{"compound": "V2Ni3Pt4", "space_group": "C2/m", "method": "r2SCAN", "bulk modulus K [GPa]": 258}